Li2GeSe3 (Cc, No. 9); HSE06; calculated bandgap energy 2.68 eV
Ta5B6/InAlAs2(110); r2SCAN; specific interface energy γi 2.08 J m-2